Q: What does DFT (r2SCAN) give for MnAuNiGe (F-43m, cubic) (remark: another spin order may be lower)?
A: The magnetic moment is 4.34 μB per formula unit.